DFT results

Calculations on hexagonal InZnTi4N2 (P-6m2) (uniaxial strain ∥ [1-100]: -3%, transverse dimensions constant) with LAK yield a D(E) averaged from about 0.2 eV below to about 0.2 eV above E_F of 0.439 states/eV per atom.
With r2SCAN+rVV10, we obtain for orthorhombic BaS3 (P21212) an electron effective mass along the b axis of 0.23 m_e, an electron effective mass along c of 0.58 m_e and an a-axis electron effective mass of 2.2 m_e.
With r2SCAN+SOC, we obtain for tetragonal WCu2Se4 (P-42m) (remark: The undoped crystal's own electrons and holes change the coefficient by 10 μV/K or more up to 10¹⁸ per cm³ at 900 K, and the second set's often at heavier doping and lower temperature too. Those values hang on the gap, and on giving electrons and holes the same relaxation time. r2SCAN usually makes a gap too narrow. HSE06 gives these bands a gap of 1.59 eV) a thermoelectric power of the undoped crystal at 600 K of 58 μV/K and a thermoelectric power of the undoped crystal at 900 K of 44 μV/K.
Calculations on triclinic C9H14O3 (P-1) with r2SCAN+rVV10 yield a band-gap shift per unit pressure of -32.7 meV/GPa, a calculated derivative of the band gap with respect to ln V of 0.40 eV, a calculated logarithmic volume derivative of the minimum direct bandgap of 0.22 eV and a hydrostatic bulk modulus of 12.2 GPa.